DFT results

Crystal & Symmetry & Theory & Result \\
\hline
CGeMgY2 & No. 123 & r2SCAN & interband part of Im ε(ω) at a photon energy of 0.5 eV 19; interband part of Im ε(ω) at a photon energy of 0.75 eV 17; interband part of Im ε(ω) at a photon energy of 1 eV 16; interband part of Im ε(ω) at a photon energy of 1.25 eV 16; interband part of Im ε(ω) at a photon energy of 1.5 eV 13; interband part of Im ε(ω) at a photon energy of 2 eV 18 \\
Ga2V2Zr & No. 139 & r2SCAN & interband part of Im ε(ω) at a photon energy of 3 eV 15; interband part of Im ε(ω) at a photon energy of 5 eV 7.9 \\
Fe2Ta3V & No. 123 & r2SCAN & interband part of Im ε(ω) at a photon energy of 3 eV 22; interband part of Im ε(ω) at a photon energy of 5 eV 15 \\
ScRh3Si2 & Imma & r2SCAN & interband part of Im ε(ω) at a photon energy of 0.5 eV 44; interband part of Im ε(ω) at a photon energy of 0.75 eV 48; interband part of Im ε(ω) at a photon energy of 1 eV 32; interband part of Im ε(ω) at a photon energy of 1.25 eV 27; interband part of Im ε(ω) at a photon energy of 1.5 eV 25; interband part of Im ε(ω) at a photon energy of 2 eV 23 \\
Mg5Au4Al & P4/mmm & r2SCAN & interband part of Im ε(ω) at a photon energy of 3 eV 3.5; interband part of Im ε(ω) at a photon energy of 5 eV 2.4 \\
Ir3NiSc2 & No. 166 & r2SCAN & interband part of Im ε(ω) at a photon energy of 3 eV 15; interband part of Im ε(ω) at a photon energy of 5 eV 8.9 \\
Al16Os7Sc6 & No. 225 & r2SCAN & interband part of Im ε(ω) at a photon energy of 0.5 eV 41; interband part of Im ε(ω) at a photon energy of 0.75 eV 51; interband part of Im ε(ω) at a photon energy of 1 eV 38; interband part of Im ε(ω) at a photon energy of 1.25 eV 36; interband part of Im ε(ω) at a photon energy of 1.5 eV 28; interband part of Im ε(ω) at a photon energy of 2 eV 16 \\
BiS4Sr3 & No. 139 & r2SCAN+rVV10 & interband part of Im ε(ω) at a photon energy of 0.5 eV 1.4; interband part of Im ε(ω) at a photon energy of 0.75 eV 0.42; interband part of Im ε(ω) at a photon energy of 1 eV 0.22; interband part of Im ε(ω) at a photon energy of 1.25 eV 0.11; interband part of Im ε(ω) at a photon energy of 1.5 eV 0.07; interband part of Im ε(ω) at a photon energy of 2 eV 0.04 \\
GaSe2TeY4 & No. 10 & r2SCAN+rVV10 & interband part of Im ε(ω) at a photon energy of 3 eV 5.4; interband part of Im ε(ω) at a photon energy of 5 eV 7.7 \\
Hf2Pd9Sb & No. 123 & r2SCAN & interband part of Im ε(ω) at a photon energy of 0.5 eV 20; interband part of Im ε(ω) at a photon energy of 0.75 eV 29; interband part of Im ε(ω) at a photon energy of 1 eV 27; interband part of Im ε(ω) at a photon energy of 1.25 eV 28; interband part of Im ε(ω) at a photon energy of 1.5 eV 26; interband part of Im ε(ω) at a photon energy of 2 eV 33 \\
CoLa3Sr & No. 65 & r2SCAN & interband part of Im ε(ω) at a photon energy of 0.5 eV 80; interband part of Im ε(ω) at a photon energy of 0.75 eV 48; interband part of Im ε(ω) at a photon energy of 1 eV 32; interband part of Im ε(ω) at a photon energy of 1.25 eV 25; interband part of Im ε(ω) at a photon energy of 1.5 eV 20; interband part of Im ε(ω) at a photon energy of 2 eV 17 \\
Al2RhY & No. 63 & r2SCAN & interband part of Im ε(ω) at a photon energy of 3 eV 12; interband part of Im ε(ω) at a photon energy of 5 eV 7.3 \\
W3IrB3 & Cmcm & r2SCAN & interband part of Im ε(ω) at a photon energy of 0.5 eV 80; interband part of Im ε(ω) at a photon energy of 0.75 eV 60; interband part of Im ε(ω) at a photon energy of 1 eV 52; interband part of Im ε(ω) at a photon energy of 1.25 eV 46; interband part of Im ε(ω) at a photon energy of 1.5 eV 36; interband part of Im ε(ω) at a photon energy of 2 eV 30 \\
Zr3Pt2AuAl3 & P-62m & r2SCAN & interband part of Im ε(ω) at a photon energy of 0.5 eV 47; interband part of Im ε(ω) at a photon energy of 0.75 eV 31; interband part of Im ε(ω) at a photon energy of 1 eV 31; interband part of Im ε(ω) at a photon energy of 1.25 eV 33; interband part of Im ε(ω) at a photon energy of 1.5 eV 34; interband part of Im ε(ω) at a photon energy of 2 eV 23 \\
NbCoIrAl & F-43m & r2SCAN & interband part of Im ε(ω) at a photon energy of 0.5 eV 0.03; interband part of Im ε(ω) at a photon energy of 0.75 eV 0.16; interband part of Im ε(ω) at a photon energy of 1 eV 8.0; interband part of Im ε(ω) at a photon energy of 1.25 eV 13; interband part of Im ε(ω) at a photon energy of 1.5 eV 13; interband part of Im ε(ω) at a photon energy of 2 eV 26 \\
Ir5PtV2 & No. 38 & r2SCAN & interband part of Im ε(ω) at a photon energy of 3 eV 33; interband part of Im ε(ω) at a photon energy of 5 eV 10 \\